Simulation summary

zirconium (space group #63) by GGA-PBE => volume of the conventional unit cell 93.60 Å³, number of atoms in the cell 4, volume per atom 23.40 Å³
Al9 Ca2 Ir3 (space group #63) by r²SCAN => unit-cell volume (Z = 4) 940.2 Å³
AlB2-type titanium diboride by BEEF-vdW => volume of the conventional unit cell 25.62 Å³, number of atoms in the cell 3, volume per atom 8.540 Å³
Hf1 Mg1 N2 (space group #166) by r²SCAN => unit cell volume (hexagonal axes) 134.5 Å³, number of formula units Z 3